| Formula | Symmetry | Functional | Total spin moment per formula unit [μB] |
|---|---|---|---|
| CsGdPt6B2 | P6/mmm | r²SCAN | 0.00 |